Simulation summary

Calculations on ZnPb3Te4 (P-43m) with TM yield a cell volume of 331.9 Å³ and a number of formula units Z of 1.

Calculations on Ca4 Se5 Sr2 Te1 (C2/m) with DFT (PBEsol) (remark: doubtful: it relaxed to a cell whose proportions differ from the given one's by over 8%) yield a cell volume V of 664.6 Å³, a number of atoms in the cell of 24 and a volume per atom of 27.69 Å³.

With DFT-LDA, we obtain for Al1 In2 Sb3 (P3m1) a volume of the conventional unit cell (Z = 1) of 188.8 Å³.

Calculations on Hf3Zr3Ti2O16 (C2) with DFT (PBE) yield a unit cell volume of 538.7 Å³ and a number of formula units Z of 2.

With r2SCAN meta-GGA, we obtain for Ge1 Ir4 Sb3 (P21/m) a unit cell volume of 296.3 Å³ and a number of formula units Z of 2.

With MACE-MPA-0 (machine-learned potential), we obtain for Cu2 Si2 Y1 (Fmmm) a cell volume (Z = 4) of 319.5 Å³.

With GAM, we obtain for Cl2 H1 Rb3 (P-3m1) a unit cell volume (6 atoms) of 203.7 Å³.

With r2SCAN meta-GGA, we obtain for TaVMnOs (I4/mmm) a unit cell volume of 222.7 Å³ and a number of formula units Z of 4.

Calculations on Ti3VMo4Pd4 (P-1) with r2SCAN meta-GGA yield a unit cell volume (Z = 2) of 365.9 Å³ and a volume per atom of 15.25 Å³.

Calculations on K2 Li1 Na1 Se2 (P-4m2) with DFT (PBEsol) yield a unit-cell volume of 158.0 Å³ and a number of atoms in the cell of 6.

Calculations on Al1 B5 N6 (P-62m) with PET-OMAD-S+D3(BJ) (machine-learned potential) yield a volume of the unit cell of 110.8 Å³ and a number of formula units Z of 1.

Calculations on F6 V1 Zr1 (Fm-3m) with HSE06 hybrid DFT yield a cell volume V of 544.0 Å³, a number of atoms in the cell of 32 and a volume per atom of 17.00 Å³.

With DFT (PBEsol), we obtain for Sc4CuAg3O8 (Imm2) a cell volume V of 424.8 Å³ and a number of formula units Z of 2.

With r2SCAN meta-GGA, we obtain for Cd2 Ni3 Si1 Ti3 (Amm2) a conventional cell volume (18 atoms) of 264.4 Å³ and a volume per atom of 14.69 Å³.

Calculations on Al5 Mn1 (Amm2) with PET-OMat-S (machine-learned potential) yield a unit-cell volume (12 atoms) of 173.3 Å³.

Calculations on Ga1 N2 Sc1 (R-3m) with r2SCAN meta-GGA yield a unit cell volume (hexagonal axes) of 124.7 Å³, a number of formula units Z of 3 and a volume per atom of 10.39 Å³.

Calculations on Hf2 Ru1 Tl2 (I4/mmm) with r2SCAN meta-GGA yield a unit cell volume of 215.2 Å³ and a number of formula units Z of 2.

Calculations on C2 Cr4 La3 Lu1 Si4 (Amm2) with r2SCAN meta-GGA yield a cell volume of 498.7 Å³, a number of formula units Z of 2 and a volume per atom of 17.81 Å³.

Calculations on Ge4S2SeTe (Pm) with DFT-LDA yield a volume of the unit cell of 170.2 Å³ and a number of formula units Z of 1.

With DFT (PBEsol), we obtain for C4 Li3 N4 Na1 (Pm) a unit cell volume of 232.7 Å³, a number of formula units Z of 1 and a volume per atom of 19.39 Å³.

With MACE-MPA-0+D3(BJ) (machine-learned potential), we obtain for MgGeN2 (R-3m) a volume of the conventional unit cell (hexagonal axes, 12 atoms) of 115.3 Å³.

Calculations on Cd3 Lu2 Sn3 (Fmmm) with DFT-LDA yield a unit cell volume (Z = 4) of 697.9 Å³.

Calculations on H1 Li1 S1 Zn1 (R-3m) with r2SCAN+D3(BJ)-ATM+SOC yield a volume of the unit cell (hexagonal axes) of 342.0 Å³, a number of formula units Z of 6 and a volume per atom of 14.25 Å³.

Calculations on Ac4 Ga3 Ni1 O12 (I4/mmm) with r2SCAN+U yield a cell volume V of 487.6 Å³ and a number of formula units Z of 2.

Calculations on Au1 Rh1 Se2 (P63/mmc) with DFT-LDA yield a volume of the conventional unit cell (8 atoms) of 168.5 Å³.

With SevenNet-0 (machine-learned potential), we obtain for Ba4 O6 Zr1 (R-3c) a cell volume (hexagonal axes) of 1265 Å³, a number of atoms in the cell of 66 and a volume per atom of 19.16 Å³.

With r2SCAN+rVV10, we obtain for Ag1 Co2 Zr2 (P4/mbm) a cell volume (10 atoms) of 159.9 Å³ and a volume per atom of 15.99 Å³.

Calculations on Fe1 K4 Te3 (P-6m2) with r2SCAN meta-GGA yield a volume of the unit cell of 374.3 Å³ and a number of atoms in the cell of 8.

With r2SCAN+U, we obtain for alpha-CoV2O6 (C2/m) a unit cell volume of 201.1 Å³, a number of formula units Z of 2 and a volume per atom of 11.17 Å³.

Calculations on Co2 Cu3 Ti3 (P-62m) with EAM (force field) yield a volume of the unit cell of 115.5 Å³ and a number of formula units Z of 1.

With DFT (PBE), we obtain for Al3 Ni1 Pt1 (P3m1) a cell volume V (Z = 1) of 75.72 Å³ and a volume per atom of 15.14 Å³.

Calculations on Ag1 Pt1 Rh3 (R3m) with DFT-LDA yield a volume of the unit cell (hexagonal axes, 15 atoms) of 211.6 Å³.